Calculated properties

Pt4Ni [C2/m, No. 12] | PBEsol+DMFT | Sommerfeld coefficient γ 26.910 mJ/(mol K²)
TiCo [Pm-3m, No. 221] | PBEsol+DMFT | Sommerfeld coefficient γ 9.654 mJ/(mol K²)